| compound | symmetry | functional | remark | result |
|---|---|---|---|---|
| Mn2CrOsO6 | R3 | r2SCAN+U | - | calculated E_g^dir 1.05 eV |
| VTcCl6 | C2 | HSE06+D3 | - | calculated E_g^dir 1.76 eV; density 3.44 g cm⁻³ |
| alpha-TiNBr | Pmmn | HSE06 hybrid DFT | - | calculated E_g^dir 1.60 eV |
| K4HfTe3Cl2 | Cmcm | r2SCAN+rVV10 | - | calculated E_g^dir 0.65 eV |
| cubic MgZrF6 | - | DFT (PBEsol) | - | calculated E_g^dir 6.94 eV |
| Cs6AuSbTe | P-6 | HSE06 hybrid DFT | - | calculated E_g^dir 0.45 eV |
| Ba3Hf2O7 | I4/mmm | HSE06+D3 | - | calculated E_g^dir 5.28 eV; density 7.93 g cm⁻³; ΔE vs. competing phases -1 meV atom⁻¹ |
| Na2ReN3 | Cmc21 | HSE06 hybrid DFT | - | calculated E_g^dir 2.85 eV |
| TaWO5(ClO2) | P-1 | r2SCAN+rVV10 | - | calculated E_g^dir 1.81 eV |
| ThTe2Se | P21/m | HSEsol | - | calculated E_g^dir 1.36 eV; density 7.11 g cm⁻³; ΔE vs. competing phases 99 meV atom⁻¹ |
| Sr2TaMoO6 | I4/m | HSE06 hybrid DFT | - | calculated E_g^dir 2.17 eV; density 7.01 g cm⁻³ |
| double perovskite Cs2NaHoCl6 | - | HSE06 hybrid DFT | 4f levels left out | calculated E_g^dir 6.64 eV |
| ordered K0.5Li0.5BiO2 | C2 | HSE06 hybrid DFT | - | calculated E_g^dir 2.70 eV |
| Na2CaB2O5 | C2 | HSE06 hybrid DFT | - | calculated E_g^dir 4.60 eV |
| RbCdBr3 | Pnma | HSE06 hybrid DFT | - | calculated E_g^dir 4.21 eV |
| Li4Ba3Ge2N6 | C2/m | r2SCANh | - | calculated E_g^dir 3.07 eV; density 5.27 g cm⁻³ |